Computed values

Crystal, Symmetry, Functional, Remark, Result
ZnSr3Ba4, "P4/mmm, No. 123", r2SCAN+rVV10, -, maximum local magnetic moment 0.14 μB; net magnetization 0.01 T; Fermi-level spin polarization magnitude 0.00 %; FM stabilisation energy against the most favourable competing order 190 meV per magnetic atom
Fe3Ni2Li3O8, "P4332, No. 212", r2SCAN+U, -, maximum local magnetic moment 3.98 μB; net magnetization 1.21 T; FM stabilisation energy against the most favourable competing order -59 meV per magnetic atom
Ba7FeNb4V4O24, C2, hybrid DFT (HSE06), -, maximum local magnetic moment 3.40 μB; net magnetization 0.00 T; FM stabilisation energy against the most favourable competing order -18 meV per magnetic atom
CaCu5O6, P42/mmc, r2SCAN+U, -, maximum local magnetic moment 0.64 μB; FM stabilisation energy against the most favourable competing order -25 meV per magnetic atom
Mg2LiN2, "P-3m1, No. 164", DFT (r2SCAN), -, maximum local magnetic moment 0.44 μB; net magnetization 0.22 T; Fermi-level spin polarization magnitude 100 %; FM stabilisation energy against the most favourable competing order 21 meV per magnetic atom
NiMn2Te4, P21/c, r2SCAN+rVV10, -, maximum local magnetic moment 4.17 μB; net magnetization 0.00 T; FM stabilisation energy against the most favourable competing order -360 meV per magnetic atom
Ru2CaO5, "Immm, No. 71", DFT (r2SCAN), the magnetic order is undecided, maximum local magnetic moment 0.21 μB; net magnetization 0.00 T; Fermi-level spin polarization magnitude 0.00 %; FM stabilisation energy against the most favourable competing order -3 meV per magnetic atom
CoSbTe, "P2/m, No. 10", DFT (r2SCAN), -, maximum local magnetic moment 0.58 μB; net magnetization 0.04 T; Fermi-level spin polarization magnitude 47 %; FM stabilisation energy against the most favourable competing order 11 meV per magnetic atom